First-principles data

When V2SiO4 (space group Fd-3m) is calculated with r2SCAN+U, the net magnetisation is 0.00 μB per formula unit. We ran r2SCAN+U on natrochalcite-type NaNi2H3S2O10 (remark: the magnetic order is undecided) and found that its net magnetisation is 4.00 μB per formula unit. We ran DFT-r2SCAN on Na2Cr2O7 (space group P-1) and found that its net magnetisation is 0.00 μB per formula unit. We ran r2SCAN+U on KBaMnO4 (space group Pnma) (remark: the magnetic order is undecided) and found that its net magnetisation is 2.00 μB per formula unit. When YSc2N3 (space group P-3m1) is calculated with r2SCAN+rVV10, the net magnetisation is 0.00 μB per formula unit. When FeCo2Ni (space group R-3m) is calculated with r2SCAN+rVV10 (remark: another spin order may be lower), the net magnetisation is 7.10 μB per formula unit. We ran DFT-r2SCAN on Mg15GaTe16 (space group C2/m) and found that its net magnetisation is 0.00 μB per formula unit. We ran DFT-PBE on ilmenite-type MnGeO3 (space group R-3) and found that its net magnetisation is 0.00 μB per formula unit. We ran DFT-r2SCAN on VPd9Sb2 (space group P4/mmm) and found that its net magnetisation is 0.00 μB per formula unit. When Ac2MnPdO6 (space group C2/m) is calculated with r2SCAN+U (remark: the magnetic order is undecided), the net magnetisation is 0.00 μB per formula unit. When Zn2Si2AsP3 (space group C2) is calculated with DFT-r2SCAN, the net magnetisation is 0.00 μB per formula unit. We ran DFT-r2SCAN on CoIn (space group Pm-3m) (remark: another spin order may be lower) and found that its net magnetisation is 0.77 μB per formula unit.